Calculated properties

compound & space group & case & theory & remark & result \\
\hline
hexagonal Ca$_{3}$IrIn$_{3}$Sn$_{2}$ intermetallic & P-62m, hexagonal & - & DFT (r2SCAN) & - & ΔE$_{f}$ -0.61 eV atom⁻¹ \\
orthorhombic barium monoferrite & Cmc2$_{1}$, orthorhombic & - & r²SCAN+U and HSE06 & - & maximum longitudinal piezoelectric stress coefficient 0.67 C/m2; maximum longitudinal piezoelectric strain constant 8.6 pC/N; maximum shear piezoelectric charge constant 10.2 pC/N; absolute hydrostatic piezoelectric constant d$_{h}$ 3.6 pC/N; longitudinal g$_{max}$ 80.9 mV m/N; (k_t²)_max 3.7 % \\
monoclinic silver copper fluoride Ag$_{3}$CuF$_{7}$ & Cc, monoclinic & - & r²SCAN+U & - & mean Bader atomic volume of silver 17.0 Å3; mean Bader atomic volume of copper 9.6 Å3; mean Bader atomic volume of fluorine 12.9 Å3 \\
a-(Hf$_{0.64}$Si$_{0.22}$Zr$_{0.14}$)O$_{2}$ & - & - & r²SCAN+rVV10 & a learned potential made the glass; this method failed its lab check; its conductivities tend to be low & harmonic (Allen-Feldman) thermal conductivity at 100 K 0.374 W/(m·K); harmonic (Allen-Feldman) thermal conductivity at 150 K 0.515 W/(m·K); harmonic (Allen-Feldman) thermal conductivity at 200 K 0.621 W/(m·K); harmonic (Allen-Feldman) thermal conductivity at 250 K 0.698 W/(m·K); harmonic (Allen-Feldman) thermal conductivity at 400 K 0.827 W/(m·K); harmonic (Allen-Feldman) thermal conductivity at 500 K 0.868 W/(m·K) \\
rhombohedral cesium rubidium magnesium hydride Cs$_{2}$RbMg$_{3}$H$_{9}$ & R-3m, rhombohedral & -1% uniaxial strain along [11-20] & SevenNet-0 (machine-learned potential) & - & wavenumber of the lowest-lying optical phonon at the Brillouin zone centre (negative if imaginary) 51.16 cm⁻¹ \\
monoclinic Ta$_{3}$Nb$_{4}$W$_{2}$ intermetallic & C2/m, monoclinic & - & DFT (r2SCAN) & - & ρλ along the worst axis 7.94 ×10⁻¹⁶ Ω m² \\
HgCdSeTe & R3m & on the lattice of HgMgSeTe & DFT (r2SCAN) & without LO-TO splitting & top zone-centre optical mode 183 cm⁻¹ \\
hexagonal lanthanum silver magnesium selenide LaAgMgSe$_{3}$ & P6$_{3}$/mmc, hexagonal & - & r²SCAN+rVV10 & - & net magnetic moment μ 0.00 μB per atom \\